Calculated properties

According to MACE-MPA-0 (machine-learned potential), cubic Ti6Ga2O (No. 225) has a volume of the unit cell (36 atoms) of 543.8 Å³ and a volume per atom of 15.10 Å³.